* TlAlIrO6 (space group P-31c): DFT-r2SCAN absolute local spin moment on Ir including SOC 0.92 Bohr magnetons, absolute local spin moment on O including SOC 0.14 Bohr magnetons
* K2CeThSe4 (space group P2/m): r²SCAN+rVV10 formation energy per atom -1.90 eV/atom
* BaIn2Ge2 (space group P-3m1): DFT-r2SCAN real permittivity ε′ at 633 nm 13, ε″(633 nm) 17
* kesterite Cu2ZnSnS4, vanadium-for-Sn substitution, in the growth regime where the defect forms most readily: r²SCAN with HSE06 band edges formation energy with the Fermi level at midgap 1.09 eV
* Ra4CaCu2O6(CO3) (space group Amm2): DFT-r2SCAN formation energy per atom -2.23 eV/atom
* GeSi3 (space group P-6m2), same cell size and shape as SnSi3: DFT-r2SCAN average nearest-neighbor distance ⟨dNN⟩ 2.469 angstrom, average distance from the Ge site to its 4 nearest neighbors 2.494 angstrom
* YTiSbO6 (space group Pna21): DFT-HSE06 formation energy per atom -2.72 eV/atom
* tetragonal CoPt(100)/rhombohedral KYS2(10-11) stack: r²SCAN+rVV10 minimum distance across the interface d_min 2.29 angstrom, interface dipole potential step ΔV 1.35 eV
* amorphous Si55N8H37 (mass density 2.264 g cm⁻³): r²SCAN+rVV10 (remark: a learned potential made the glass) pressure in the simulation cell 7.1 GPa
* SrLuCuS3 (space group Cmcm), holes: r²SCAN with spin–orbit coupling 600 K Seebeck coefficient when doped to 1e+18 carriers per cubic centimeter 659 μV/K, 600 K Seebeck coefficient when doped to 1e+19 carriers per cubic centimeter 462 μV/K, 600 K Seebeck coefficient when doped to 1e+20 carriers per cubic centimeter 273 μV/K, 600 K Seebeck coefficient when doped to 1e+21 carriers per cubic centimeter 117 μV/K
* RbNa2AgO2 (space group Pnnm): DFT-PBEsol mean clamped-ion dielectric constant 3.706, directionally averaged long-wavelength refractive index 1.925
* ScZn11Ge (space group C2/m): DFT-r2SCAN plasma frequency ωp 5.25 eV, square root of the mean-square Fermi velocity 7.87 ×10⁵ m/s, λ × ρ0 15.1 ×10⁻¹⁶ Ω m², minimum unscreened plasma frequency 4.62 eV, ħω_p (max) 6.11 eV, best-axis ρλ 11.9 ×10⁻¹⁶ Ω m²
* CaRh2B2 (space group Fddd): DFT-r2SCAN TCR at 300 K 0.42 % per K, ρ(77 K) 4.3 μΩ cm, 8 nm wire resistivity at 300 K along the best of three axes 63 μΩ cm, current-weighted carrier mean free path ℓ (300 K) 11 nm, τ_Drude (300 K) 22 fs, electronic thermal conductivity from the Wiedemann–Franz law at 300 K 19 W/m-K
* AgCu3O2 (space group P2): HSE12 calculated energy gap 2.15 eV
* amorphous Y40O60, Cl_O: DFT-HSE06 (remark: this method failed its lab check; a learned potential made the glass; the carrier often lies away from the defect) site-to-site standard deviation of the ε(+1/0) transition level relative to the valence band maximum 0.40 eV, site-to-site standard deviation of the ε(0/-1) transition level relative to the valence band maximum 0.24 eV, site-to-site standard deviation of the ε(+1/-1) transition level relative to the valence band maximum 0.30 eV
* tetragonal AlGaAs2(112) [zincblende (110)]/tetragonal InGaAs2(100) [zincblende (110)] stack, coincidence cell 4: r²SCAN+rVV10 W_sep 1.65 J/m², closest atomic contact across the interface 2.45 angstrom, interfacial dipole shift -0.04 eV
* Ti2NbB4 (space group Immm): DFT-r2SCAN cell volume per atom 9.9 Å3/atom
* Hf3Ru4Sb (space group R-3m): DFT-r2SCAN ρ 13.1 g cm⁻³
* amorphous 75.3HfO2·17.6Lu2O3·7.1TiO2: r²SCAN+rVV10 (remark: a learned potential made the glass; this method failed its lab check; its conductivities tend to be low) kAF (T = 100 K) 0.394 W/m-K, kAF (T = 150 K) 0.542 W/m-K, kAF (T = 200 K) 0.656 W/m-K, kAF (T = 250 K) 0.739 W/m-K, kAF (T = 400 K) 0.872 W/m-K, kAF (T = 500 K) 0.913 W/m-K
* Lu2TlC (space group P63/mmc): DFT-r2SCAN volume-normalised absorption cross-section of a small spherical particle in water over 400–700 nm 24 μm²/μm³, volume-normalised absorption cross-section of a small spherical particle in water over 700–1350 nm 5.8 μm²/μm³
* GaSeS (space group P1): r²SCAN+rVV10 convex hull distance ΔE_hull 92 meV atom⁻¹, energy of cohesion 3.49 eV/atom, ρ 4.30 g cm⁻³
* Co5In2Ni (space group R3m), same cell size and shape as Co5Pd2Ni: WC density of states within about 0.2 eV of the Fermi energy 0.967 states/eV per atom, spin polarization P close to the Fermi level -56.96 %, maximum spin magnetic moment on a single atom 1.673 Bohr magnetons
* Sr2AgIn (space group Fm-3m): DFT-r2SCAN CIE L* 75, a* (CIELAB colour) -6, colour coordinate b* -6, chroma C* 8
* K4ZnPu3O12 (space group Im-3m): DFT-r2SCAN cell volume per atom 14.6 Å3/atom